Simulation summary

[DFT (PBEsol)] SnPb3S3Se (Pmmm): conventional cell volume = 206.7 Å³, number of atoms in the cell = 8
[DFT (PBE)] BaTe (Pm-3m): conventional cell volume = 76.42 Å³, number of formula units Z = 1
[r2SCAN meta-GGA] Hf2VCN2 (Imm2) (remark: not the ground state; doubtful): conventional cell volume = 131.5 Å³, number of atoms in the cell = 12, volume per atom = 10.96 Å³
[PET-MAD-S 1.6+D3(BJ) (machine-learned potential)] Na3YCl6 (R-3): conventional cell volume (hexagonal axes) = 774.3 Å³, number of formula units Z = 3
[optB88-vdW] C15 LaPt2: conventional cell volume = 486.7 Å³, number of atoms in the cell = 24
[r²SCAN+rVV10] CsCuTeS3 (C2/m): conventional cell volume (Z = 4) = 694.3 Å³
[GFN1-xTB (tight binding)] GaAlAs2 (P2/m): conventional cell volume = 195.5 Å³, number of formula units Z = 2, volume per atom = 24.43 Å³
[r²SCAN+rVV10] cubic KMnF3: conventional cell volume = 72.35 Å³, number of atoms in the cell = 5
[DFT (PBEsol)] anti-Ruddlesden-Popper Ca4P2O: conventional cell volume = 296.5 Å³, number of formula units Z = 2
[DFT (PBE)] K2PtI6 (Fm-3m): conventional cell volume (Z = 4) = 1482 Å³
[PET-OMAD-S (machine-learned potential)] Sn2PbSi (Pmm2): conventional cell volume (4 atoms) = 128.5 Å³
[vdW-DF-cx] Ba2Ni2Ga (R-3m): conventional cell volume (hexagonal axes, Z = 3) = 424.5 Å³
[r2SCAN meta-GGA] WO3 (P4/nmm): conventional cell volume (8 atoms) = 112.1 Å³, volume per atom = 14.01 Å³
[PET-OMat-S (machine-learned potential)] AgAl (P-6m2): conventional cell volume (2 atoms) = 33.66 Å³, volume per atom = 16.83 Å³
[r2SCAN meta-GGA] Pt9Cu3B5 (P-62m): conventional cell volume = 209.1 Å³, number of atoms in the cell = 17
[r²SCAN+rVV10] IrSCl3 (C2): conventional cell volume (20 atoms) = 487.0 Å³